DFT results

formula; symmetry; method; result
Ta2NbP; Cmcm; r2SCAN; "mean Bader charge (Ta) 0.51 e; mean Bader charge (Nb) 0.73 e; mean Bader charge (P) -1.75 e"
ScHf3Pd4; Pm; r2SCAN; "mean Bader charge (Sc) 1.61 e; mean Bader charge (Hf) 1.64 e; mean Bader charge (Pd) -1.63 e"
Zn2Ni3O8; C2/m; r²SCAN+U; "mean Bader charge (Zn) 1.41 e; mean Bader charge (Ni) 1.56 e; mean Bader charge (O) -0.94 e"
C12H12NaO12Yb; C222_1; r²SCAN+rVV10; "mean Bader charge (Na) 0.91 e; mean Bader charge (Yb) 2.26 e; mean Bader charge (H) 0.36 e; mean Bader charge (C) 0.64 e; mean Bader charge (O) -1.27 e"
La4Y3ScS8; R-3m; r2SCAN; "mean Bader charge (La) 1.46 e; mean Bader charge (Y) 1.81 e; mean Bader charge (Sc) 1.68 e; mean Bader charge (S) -1.62 e"
Sr2AuPaS5; Cmc2_1; r²SCAN+rVV10; "mean Bader charge (Sr) 1.55 e; mean Bader charge (Au) 0.03 e; mean Bader charge (Pa) 2.29 e; mean Bader charge (S) -1.08 e"
double perovskite NaLaFeWO6; -; r²SCAN+U; "mean Bader charge (Na) 0.90 e; mean Bader charge (La) 2.17 e; mean Bader charge (Fe) 1.52 e; mean Bader charge (W) 3.15 e; mean Bader charge (O) -1.29 e"
Ta5Nb5Ir2; C2/m; r2SCAN; "mean Bader charge (Ta) 0.23 e; mean Bader charge (Nb) 0.47 e; mean Bader charge (Ir) -1.75 e"
CuIn5S8 thiospinel; -; r2SCAN; "mean Bader charge (Cu) 0.59 e; mean Bader charge (In) 1.43 e; mean Bader charge (S) -0.97 e"
Rb2TlHoF6; I4/m; r2SCAN; "mean Bader charge (Rb) 0.91 e; mean Bader charge (Tl) 0.87 e; mean Bader charge (Ho) 2.33 e; mean Bader charge (F) -0.84 e"
C11H13NO3; P-1; r²SCAN+rVV10; "mean Bader charge (C) 0.30 e; mean Bader charge (H) 0.13 e; mean Bader charge (O) -1.25 e; mean Bader charge (N) -1.34 e"
C2H4ONF; P-1; r²SCAN+rVV10; "mean Bader charge (C) 1.04 e; mean Bader charge (H) 0.31 e; mean Bader charge (O) -1.27 e; mean Bader charge (N) -1.35 e; mean Bader charge (F) -0.68 e"